Calculated properties

Pd2TeSe3 (Pc) by rev-vdW-DF2 → density of states within about 0.4 eV of the Fermi level 0.583 states/eV per atom
Nb$_{4}$GaGe (P4/mcc) by vdW-DF2 → density of states within about 0.4 eV of the Fermi level 0.717 states/eV per atom
Fe$_{10}$Ga$_{5}$Sn (Immm) by r2SCAN (remark: doubtful: it relaxed to a cell whose proportions differ from the given one's by over 8%) → density of states within about 0.4 eV of the Fermi level 0.511 states/eV per atom, spin polarisation near the Fermi level -38.60 %, largest spin moment on one atom 2.776 μB
ZrNbCN (P3m1), Ta$_\text{Zr}$ (site 3 of 3), 1 of 12 replaced by PBEsol → density of states within about 0.4 eV of the Fermi level 0.297 states/eV per atom
MgCu2SnSe4 (P-42m), I substituting for Se, 12.5% I by optPBE-vdW → density of states within about 0.4 eV of the Fermi level 0.197 states/eV per atom
pyrochlore Ca$_{2}$Ru$_{2}$O$_{7}$, Lu$_\text{Ca}$, 1 of 8 replaced by HSE06 (remark: doubtful: the cells may differ in a second way, such as a distortion that only some of them made, so their differences needn't come from the stated change) → density of states within about 0.4 eV of the Fermi level 0.301 states/eV per atom
tantalum disilicide (P3$_{2}$12) by optPBE-vdW (remark: doubtful: the result may have an error that comes from the set-up or the analysis) → density of states within about 0.4 eV of the Fermi level 0.307 states/eV per atom
Mg14ZnGa (P-6m2) by HISS → density of states within about 0.4 eV of the Fermi level 0.306 states/eV per atom
Nb2Fe (I4/mmm) by TPSS → density of states within about 0.4 eV of the Fermi level 0.863 states/eV per atom, spin polarisation near the Fermi level 32.88 %, largest spin moment on one atom 1.535 μB
NbVMo$_{6}$ (P4/mmm), Ti$_\text{Nb}$, 1 of 4 replaced by HSE12s → density of states within about 0.4 eV of the Fermi level 0.446 states/eV per atom
CoPt$_{9}$Sn$_{2}$ (P4/mmm) by BEEF-vdW (remark: not the ground state) → density of states within about 0.4 eV of the Fermi level 0.805 states/eV per atom, spin polarisation near the Fermi level -29.85 %, largest spin moment on one atom 2.210 μB
HfRh$_{2}$P$_{2}$ (P$\bar{3}$m1) by PBEsol → density of states within about 0.4 eV of the Fermi level 0.496 states/eV per atom
Pb$_{5}$Ge$_{4}$Si$_{7}$ (Pm) by r2SCAN → density of states within about 0.4 eV of the Fermi level 0.200 states/eV per atom
SnAu$_{2}$H$_{8}$ (P$\bar{1}$), under uniaxial strain of -0.8% in the [100] direction by r2SCAN-L (remark: doubtful: the average over energy may be far from the value at the Fermi level itself, and can even change the other way) → density of states within about 0.4 eV of the Fermi level 0.036 states/eV per atom
Nb3MoCu2Al6 (P3m1), +4.5% shear strain between [11-20] and [0001] by LDA → density of states within about 0.4 eV of the Fermi level 0.359 states/eV per atom
Ag$_{5}$Cu$_{3}$ (P$\bar{4}$m2) by r2SCAN → density of states within about 0.4 eV of the Fermi level 0.278 states/eV per atom